{"formula": "tetragonal ErS2", "sg": "P4/nmm", "xc": "r2SCAN meta-GGA", "hyperbolic bandwidth [eV]": 2.03, "mean interband ε″ (800–2500 nm)": 1.3}
{"formula": "orthorhombic Ga2AgMg4", "sg": "Cmmm", "xc": "r2SCAN meta-GGA", "hyperbolic bandwidth [eV]": 0.00, "mean interband ε″ (800–2500 nm)": 39}
{"formula": "LaNi3B", "sg": "Imma", "xc": "r2SCAN meta-GGA", "hyperbolic bandwidth [eV]": 0.00, "mean interband ε″ (800–2500 nm)": 44}
{"formula": "tetragonal PtRh3Ba2Sb4", "sg": "P-4m2", "xc": "r2SCAN meta-GGA", "hyperbolic bandwidth [eV]": 0.00, "mean interband ε″ (800–2500 nm)": 30}